Calculated properties

We ran SevenNet-l3i5 (machine-learned potential) on Ni3Ag3Au2In16 in I222 and found that its volume of the unit cell is 1034 Å³ and its number of formula units Z is 2.